r2SCAN gives Mg2Pt8Sb (space group P4/mmm) an average QTAIM atomic volume of Mg of 4.9 Å^3, an average QTAIM atomic volume of Pt of 19.1 Å^3 and an average QTAIM atomic volume of Sb of 17.1 Å^3.
HSE06 gives TlBS$_2$ (space group R-3m, No. 166) a calculated bandgap energy of 2.5 eV.
r2SCAN predicts that Na2CsNbO4 (space group I-42m) has a calculated bandgap energy of 4.5 eV.
r2SCAN-L gives Mg2Cu3P (space group R-3m) an average DOS within approximately ±0.2 eV of the Fermi level of 0.263 states/eV per atom.
r2SCAN+rVV10 gives GaHfSe$_3$ (space group R3m, No. 160) a G of 23 GPa and an E of 57 GPa.
r2SCAN gives KRuV$_2$O$_8$ (space group C2/m, No. 12) an E$_{hull}$ of 16 meV/atom, a cohesive energy per atom of 5.35 eV per atom and a theoretical density of 3.29 g/cc.
r2SCAN gives Li$_4$BaN$_2$ (space group I4$_1$/amd, No. 141) a heat of formation of -0.5 eV per atom.
r2SCAN predicts that Eu2MgSi2O7 (space group P-421m) (at 600 K) has a cubic force at classical thermal amplitudes (% of harmonic) of 21, a percent of heat-carrying phonon scattering due to four-phonon processes of 16 and a percentage contribution of tunneling to thermal conductivity of 40.